Sr2Au6Ga3 (#167) was studied in DFT (r2SCAN), where its average formation energy E_f for a vacancy set equals 0.79 eV.